Calculated properties

Compound	Symmetry	Theory	Result	experiment
Ni2RhPt3	Cmmm	r²SCAN with spin–orbit coupling	magnetocrystalline anisotropy K 4.66 MJ/m³; anisotropy energy E_ani 0.80 meV per magnetic atom; magnetic hardness parameter √(K/(μ₀M_s²)) 4.15; theoretical maximum energy product 68 kJ/m³; spin magnetisation 0.58 T	-
Co5Pd	C2/m	r²SCAN with spin–orbit coupling	magnetocrystalline anisotropy K 0.59 MJ/m³; anisotropy energy E_ani 0.051 meV per magnetic atom; μ₀H_a 0.91 T; magnetic hardness parameter √(K/(μ₀M_s²)) 0.53; theoretical maximum energy product 521 kJ/m³; spin magnetisation 1.62 T	-
Co5Al	C2/m	r²SCAN with spin–orbit coupling	magnetocrystalline anisotropy K 0.28 MJ/m³; anisotropy energy E_ani 0.024 meV per magnetic atom; μ₀H_a 0.46 T; magnetic hardness parameter √(K/(μ₀M_s²)) 0.39; theoretical maximum energy product 390 kJ/m³; spin magnetisation 1.52 T	-
LaFe3	R-3m	r²SCAN with spin–orbit coupling	magnetocrystalline anisotropy K -1.45 MJ/m³; anisotropy energy E_ani -0.20 meV per magnetic atom; spin magnetisation 1.19 T	-
HfCoNiZn	F-43m	r²SCAN with spin–orbit coupling	magnetocrystalline anisotropy K 0.71 MJ/m³; anisotropy energy E_ani 0.24 meV per magnetic atom	-
Nb2Co2Ir	P4/mbm	r²SCAN with spin–orbit coupling	magnetocrystalline anisotropy K -0.95 MJ/m³; anisotropy energy E_ani -0.21 meV per magnetic atom	-
FeNiAl2	P4/mmm	r²SCAN with spin–orbit coupling	magnetocrystalline anisotropy K 0.54 MJ/m³; anisotropy energy E_ani 0.16 meV per magnetic atom	-
KMnInI4	P21/m	r²SCAN with spin–orbit coupling	magnetocrystalline anisotropy K 0.12 MJ/m³; anisotropy energy E_ani 0.22 meV per magnetic atom	-
Sc2CoPd	Fm-3m	r²SCAN with spin–orbit coupling	magnetocrystalline anisotropy K -0.22 MJ/m³; anisotropy energy E_ani -0.092 meV per magnetic atom	-
FePd5Ag2	I4/mmm	r²SCAN with spin–orbit coupling	magnetocrystalline anisotropy K -0.99 MJ/m³; anisotropy energy E_ani -0.76 meV per magnetic atom	-
SrSc2Ni9	R-3m	r²SCAN with spin–orbit coupling	magnetocrystalline anisotropy K -0.13 MJ/m³; spin magnetisation 0.16 T	-
Ir2FeGa	P4/mmm	r²SCAN with spin–orbit coupling	magnetocrystalline anisotropy K 10.5 MJ/m³; anisotropy energy E_ani 3.6 meV per magnetic atom; μ₀H_a 28 T; magnetic hardness parameter √(K/(μ₀M_s²)) 3.88; theoretical maximum energy product 174 kJ/m³; spin magnetisation 0.94 T	-
Fe3Ir8	C2/m	r²SCAN with spin–orbit coupling	magnetocrystalline anisotropy K 2.83 MJ/m³; anisotropy energy E_ani 0.89 meV per magnetic atom; μ₀H_a 29 T; magnetic hardness parameter √(K/(μ₀M_s²)) 7.66; theoretical maximum energy product 12 kJ/m³; spin magnetisation 0.25 T	-
MoNi3Rh3	P6_3/m	r²SCAN with spin–orbit coupling	magnetocrystalline anisotropy K -0.17 MJ/m³; anisotropy energy E_ani -0.031 meV per magnetic atom; spin magnetisation 0.34 T	-
WNi5Rh2	C2/m	r²SCAN with spin–orbit coupling	magnetocrystalline anisotropy K 0.72 MJ/m³; anisotropy energy E_ani 0.14 meV per magnetic atom	-
Fe5Ni3	Fmmm	r²SCAN with spin–orbit coupling	magnetocrystalline anisotropy K 0.74 MJ/m³; anisotropy energy E_ani 0.053 meV per magnetic atom; μ₀H_a 0.90 T; magnetic hardness parameter √(K/(μ₀M_s²)) 0.47; theoretical maximum energy product 833 kJ/m³; spin magnetisation 2.06 T	Fe0.625Ni0.375 (alloy): saturation moment per atom 1.914 μB (2 K, mean moment, mainly fcc)
GaCrAsO6	P4_2nm	r²SCAN with spin–orbit coupling	magnetocrystalline anisotropy K 0.036 MJ/m³; anisotropy energy E_ani 0.019 meV per magnetic atom; spin magnetisation 0.27 T	-
Hf3Zr3FeAl2	P-62m	r²SCAN with spin–orbit coupling	magnetocrystalline anisotropy K 0.68 MJ/m³; anisotropy energy E_ani 0.76 meV per magnetic atom	-
MnRh4CuIn2	P4/mmm	r²SCAN with spin–orbit coupling	magnetocrystalline anisotropy K 0.19 MJ/m³	-
Ca2MnPt3Ge4	P-4m2	r²SCAN with spin–orbit coupling	magnetocrystalline anisotropy K 0.63 MJ/m³; anisotropy energy E_ani 0.73 meV per magnetic atom; spin magnetisation 0.21 T	-
VAt2	P-3m1	r²SCAN with spin–orbit coupling	magnetocrystalline anisotropy K 0.17 MJ/m³; anisotropy energy E_ani 0.11 meV per magnetic atom	-
NiRh3Pt	C2/m	r²SCAN with spin–orbit coupling	magnetocrystalline anisotropy K 0.48 MJ/m³; anisotropy energy E_ani 0.20 meV per magnetic atom; μ₀H_a 3.5 T; magnetic hardness parameter √(K/(μ₀M_s²)) 2.28; theoretical maximum energy product 23 kJ/m³; spin magnetisation 0.34 T	-
Mn4ZnC2P	P-6m2	r²SCAN with spin–orbit coupling	magnetocrystalline anisotropy K -1.13 MJ/m³; anisotropy energy E_ani -0.15 meV per magnetic atom; spin magnetisation 0.10 T	-
Hf5FeRh4	P4/mmm	r²SCAN with spin–orbit coupling	magnetocrystalline anisotropy K 0.21 MJ/m³; anisotropy energy E_ani 0.22 meV per magnetic atom	-
NiMn2Te4	C2/m	r²SCAN with spin–orbit coupling	magnetocrystalline anisotropy K 0.65 MJ/m³; anisotropy energy E_ani 0.22 meV per magnetic atom; μ₀H_a 3.7 T; magnetic hardness parameter √(K/(μ₀M_s²)) 2.03; theoretical maximum energy product 39 kJ/m³; spin magnetisation 0.44 T	-
ScFeRu4Ga2	P4/mmm	r²SCAN with spin–orbit coupling	magnetocrystalline anisotropy K 0.51 MJ/m³; anisotropy energy E_ani 0.35 meV per magnetic atom	-
CoIr8	I4/mmm	r²SCAN with spin–orbit coupling	magnetocrystalline anisotropy K 2.96 MJ/m³; anisotropy energy E_ani 2.3 meV per magnetic atom	-
CsRbMnCl4	P21/m	r²SCAN with spin–orbit coupling	magnetocrystalline anisotropy K 0.0086 MJ/m³; anisotropy energy E_ani 0.012 meV per magnetic atom	-
Sc2MnCuC	P4/mmm	r²SCAN with spin–orbit coupling	magnetocrystalline anisotropy K -0.36 MJ/m³; anisotropy energy E_ani -0.18 meV per magnetic atom	-
BaMn2Sn2	I4/mmm	r²SCAN with spin–orbit coupling	magnetocrystalline anisotropy K 0.89 MJ/m³; anisotropy energy E_ani 0.37 meV per magnetic atom	-
V2Rh3Pt3	Pmmm	r²SCAN with spin–orbit coupling	magnetocrystalline anisotropy K 1.25 MJ/m³; anisotropy energy E_ani 0.44 meV per magnetic atom; spin magnetisation 0.11 T	-
YMnCoB2	I-4m2	r²SCAN with spin–orbit coupling	magnetocrystalline anisotropy K 1.19 MJ/m³; anisotropy energy E_ani 0.45 meV per magnetic atom; μ₀H_a 7.2 T; magnetic hardness parameter √(K/(μ₀M_s²)) 2.92; theoretical maximum energy product 35 kJ/m³; spin magnetisation 0.42 T	-